{"compound": "interface of Ga0.9375In0.0625Sb with In0.0625Ga0.9375As0.25Sb0.75 grown on InAs(001)", "method": "HSE06 + spin-orbit coupling", "conduction band offset (In0.0625Ga0.9375As0.25Sb0.75 relative to Ga0.9375In0.0625Sb) [eV]": -0.245, "valence band offset (Ga0.9375In0.0625Sb relative to In0.0625Ga0.9375As0.25Sb0.75) [eV]": 0.095, "calculated E_g(Ga0.9375In0.0625Sb) [eV]": 0.516, "calculated E_g(In0.0625Ga0.9375As0.25Sb0.75) [eV]": 0.367}
{"compound": "TiTaMoCo", "space_group": "P4mm, #99", "method": "r2SCAN + spin-orbit coupling", "local orbital moment on Mo for spin quantisation along the c axis [Bohr magnetons]": 0.006, "local orbital moment on Co for spin quantisation along the c axis [Bohr magnetons]": 0.068}
{"compound": "AuPd", "space_group": "P-6m2", "method": "PET-OMAD-S (machine-learned potential)", "heat of formation [eV per atom]": 0.0}
{"compound": "PdNiAuIn", "space_group": "P-1", "method": "HSE06", "remark": "doubtful: the average over energy may be far from the value at the Fermi level itself, and can even change the other way", "density of states N(E) averaged over approximately E_F ± 0.4 eV [states/eV per atom]": 0.214}
{"compound": "Mn2Co2Ir2AlSi", "space_group": "P-4m2, #115", "method": "r2SCAN + spin-orbit coupling", "magnetic anisotropy energy density [MJ/m³]": -0.83, "E_MAE [meV per magnetic atom]": -0.13, "spin-only magnetisation [T]": 1.06}
{"compound": "Sc4FeIn", "space_group": "C2/c, #15", "method": "r²SCAN", "spontaneous magnetization [T]": 0.086, "spin polarization at the Fermi level [%]": 6}
{"compound": "MgCN2", "space_group": "R-3m", "system": "S on N's site", "method": "HSE06", "(+/0) defect level above the top of the valence band [eV]": 2.87, "(+/0) defect level below the bottom of the conduction band [eV]": 2.21, "(0/−) defect level above the top of the valence band [eV]": 3.05, "(0/−) defect level below the bottom of the conduction band [eV]": 2.03, "(−/2−) defect level above the top of the valence band [eV]": 4.20, "(−/2−) defect level below the bottom of the conduction band [eV]": 0.88}
{"compound": "SrBOF3", "space_group": "P2_1/c, #14", "method": "r2SCAN shifted to the HSE06 gap", "photon energy at which the direct absorption coefficient reaches 1 μm⁻¹ [eV]": 9.57, "calculated blueshift of the absorption onset from the bandgap [eV]": 0.66, "photon energy at which the direct absorption coefficient reaches 10 μm⁻¹ [eV]": 10.38, "absorption coefficient at 589 nm from direct transitions [per μm]": 0.00, "ideal solar cell efficiency η (thickness L = 0.5 μm, direct absorption) [%]": 0.0}
{"compound": "LaNiN3", "space_group": "C2/m, #12", "method": "r²SCAN", "shear modulus G [GPa]": 21.9, "E-modulus [GPa]": 59.5, "transverse contraction ratio": 0.36, "density [g/cm3]": 4.98, "hydrostatic bulk modulus [GPa]": 66.9, "universal anisotropy": 1.9}
{"compound": "Eu7Cl2F12", "space_group": "P-6, #174", "method": "r²SCAN", "average Bader volume per Eu atom [Å3]": 17.6, "average Bader volume per Cl atom [Å3]": 26.9, "average Bader volume per F atom [Å3]": 13.2}
{"compound": "LiZnAcF6", "space_group": "P312", "method": "r2SCAN + spin-orbit coupling", "energy separation of the spin-split valence bands [meV]": 65, "SOC-induced conduction-band spin splitting [meV]": 0.00}
{"compound": "Nb3MoRu2", "space_group": "Cmmm, #65", "method": "r²SCAN", "ε_2^inter(3 eV)": 27, "ε_2^inter(5 eV)": 20}
{"compound": "Rb2MgTe2", "space_group": "Ibam, #72", "method": "r2SCAN+rVV10", "electron effective mass along c [m_e]": 0.24, "a-axis electron effective mass [m_e]": 0.25, "effective electron mass in the b direction [m_e]": 0.27}
{"compound": "Cs2Rh2NiS4", "space_group": "Cmme, #67", "system": "-2.4% biaxial strain in the (001) plane", "method": "PBEsol", "atomic volume [Å³/atom]": 23}
{"compound": "LaSnSbO6", "space_group": "P312", "method": "r²SCAN", "calculated bandgap energy [eV]": 4.0}
{"compound": "CeNi2Si2", "space_group": "I4/mmm, #139", "method": "r²SCAN", "largest local moment [Bohr magnetons]": 0.51, "spontaneous magnetization [T]": 0.08, "absolute spin polarisation at the Fermi level [%]": 6, "E(lowest non-FM order) − E(FM) [meV per magnetic atom]": 4}
{"compound": "elpasolite K2NaLuF6", "method": "r²SCAN", "electron effective mass m* [m_e]": 0.56}
{"compound": "PdAg4Sn (100)", "space_group": "C2/m, #12", "system": "8.6 Å film", "method": "r²SCAN", "density of states N(E) averaged over approximately E_F ± 0.2 eV [states/eV per atom]": 0.228}
{"compound": "Au3SbS3", "space_group": "R3c", "system": "interstitial H, in the growth that favours it most", "method": "r2SCAN with HSE06 band edges", "E_form (E_F at midgap) [eV]": 1.14}
{"compound": "AgHg2InS4", "space_group": "Cm", "method": "HSE06 + spin-orbit coupling", "relaxation-time-normalized electrical conductivity of the undoped crystal at 600 K [×10¹⁸ per Ω m s]": 0.0055, "relaxation-time-normalized electrical conductivity of the undoped crystal at 900 K [×10¹⁸ per Ω m s]": 0.092}
{"compound": "Zr3NiPt2ZnGa2", "space_group": "Amm2", "method": "r²SCAN", "unscreened Drude plasma energy [eV]": 3.29, "lowest of the three principal unscreened plasma energies [eV]": 1.25, "lowest plasmon excitation energy [eV]": 14.61, "solar-weighted absorptance of an optically thick sample [%]": 44, "luminous transmittance of a 10 nm thick film [%]": 19, "spectral width of the hyperbolic regime [eV]": 0.55}
{"compound": "Ba2BiCoO5", "space_group": "Cmc2_1, #36", "method": "r2SCAN+U", "absolute local spin moment on Co including SOC [Bohr magnetons]": 2.74}
{"compound": "Eu2TiSbO7", "space_group": "Ima2, #46", "system": "Mössbauer hyperfine parameters of 151Eu", "method": "r²SCAN", "site-averaged isomer shift δ_IS (rel. to EuF3) [mm/s]": -6.0}
{"compound": "HfO2(001) [P4_2/nmc]/PdS2(001) [Pbca] junction", "method": "r2SCAN+rVV10 with HSE06 band edges", "valence band offset (HfO2 relative to PdS2) [eV]": -3.56, "conduction band offset (HfO2 relative to PdS2) [eV]": 1.83}
{"compound": "wurtzite-stannite Cu2CdSiS4", "system": "H_{i} center", "method": "r2SCAN, against HSE06's band edges", "donor level below the CBM [eV]": 1.11, "deepest defect transition level, from the nearer of the VBM and CBM [eV]": 1.11, "acceptor transition level relative to the valence band maximum [eV]": 1.23, "formation energy of H_i⁺ at the VBM [eV]": 0.84}
{"compound": "Sc2Zr6SO", "space_group": "Fm-3m, #225", "method": "r²SCAN", "heat of formation [eV per atom]": -1.0}
{"compound": "Pb2(C2O4)Br2", "space_group": "C2/m", "method": "r2SCAN+rVV10", "density-of-states mass of conduction electrons [m_e]": 5.8, "conduction band effective density of states N_c at 300 K [cm^-3]": 3.5e+20, "splitting between the lowest and second-lowest conduction bands [eV]": 1.01, "valence-band hole effective mass [m_e]": 1.1, "m*_DOS,h [m_e]": 3.2, "300 K effective density of valence-band states N_V [cm^-3]": 1.4e+20}
{"compound": "HfTi2NiCu2Al3", "space_group": "Amm2, #38", "method": "r²SCAN", "shear modulus G [GPa]": 79.2, "E-modulus [GPa]": 201, "transverse contraction ratio": 0.27, "density [g/cm3]": 6.70, "hydrostatic bulk modulus [GPa]": 144, "universal anisotropy": 0.68}
{"compound": "SrPd3CuB", "space_group": "P6/mmm", "method": "r²SCAN", "average Bader charge of Sr [e]": 1.39, "average Bader charge of Pd [e]": -0.47, "average Bader charge of Cu [e]": -0.08, "average Bader charge of B [e]": 0.08}
{"compound": "CaTiSb2", "space_group": "R-3m, #166", "method": "HSE06", "calculated bandgap energy [eV]": 0.0}
{"compound": "Co2VSn (100)", "space_group": "Fm-3m, #225", "system": "outermost layer half a plane of Co, subsurface VSn", "method": "r²SCAN", "sphere-integrated magnetic moment of the topmost cobalt atoms [Bohr magnetons]": 0.77, "sphere-integrated magnetic moment of the topmost vanadium atoms [Bohr magnetons]": 1.02}
{"compound": "C12H22O2", "space_group": "P2_1, #4", "method": "r2SCAN+rVV10 shifted to the HSE06 gap", "photon energy at which the direct absorption coefficient reaches 1 μm⁻¹ [eV]": 6.16, "calculated blueshift of the absorption onset from the bandgap [eV]": 0.17, "photon energy at which the direct absorption coefficient reaches 10 μm⁻¹ [eV]": 6.16, "absorption coefficient at 589 nm from direct transitions [per μm]": 0.00, "ideal solar cell efficiency η (thickness L = 0.5 μm, direct absorption) [%]": 0.0}